r2SCAN+rVV10 run on Au2Sr5N2 (C2/m, no. 12) finished: optical absorption per unit volume of a small spherical particle in water between 400 and 700 nm = 26 μm²/μm³, optical absorption per unit volume of a small spherical particle in water between 700 and 1350 nm = 10 μm²/μm³
DFT-r2SCAN run on Ga3Sm5 (P4/ncc, no. 130) finished: optical absorption per unit volume of a small spherical particle in water between 400 and 700 nm = 22 μm²/μm³, optical absorption per unit volume of a small spherical particle in water between 700 and 1350 nm = 4.9 μm²/μm³